Calculated properties

When cubic ScPdAuZn in F4̄3m is calculated with r2SCAN+D3(BJ), the cell volume V is 259.4 Å³ and the number of atoms in the cell is 16.

We ran r2SCAN+rVV10 on trigonal V₂MoS₆ in P3m1 and found that its unit cell volume (9 atoms) is 160.1 Å³.